Computed values

We ran r²SCAN on CoIr6B3 (space group P2_1/m) and found that its formation energy is -0.16 eV per atom.